Crystal & Symmetry & Theory & Result \\
\hline
BiBaO2Cl & Cmcm & PBEsol & unit cell volume 431.1 Å³; number of formula units Z 4 \\
Mo2NbHf & Fm-3m & r2SCAN & volume of the conventional unit cell (16 atoms) 277.3 Å³; volume per atom 17.33 Å³ \\
gallium fluoride (GaF3) & C2/m & r2SCAN & cell volume (16 atoms) 207.8 Å³ \\
Fe8P & R-3 & r2SCAN & volume of the conventional unit cell (hexagonal axes) 311.3 Å³; number of atoms in the cell 27 \\
W2ZrN3 & I4/mmm & optB86b-vdW & cell volume V (Z = 2) 128.8 Å³; volume per atom 10.73 Å³ \\
MoTiN & C2 & PBEsol & volume of the conventional unit cell (Z = 8) 283.1 Å³ \\
Ti4GaSbO12 & Immm & r2SCANh & conventional cell volume (72 atoms) 751.0 Å³; volume per atom 10.43 Å³ \\
C18H10Cl2O2Te2 & P21/c & rVV10 & volume of the conventional unit cell 821.3 Å³; number of atoms in the cell 68 \\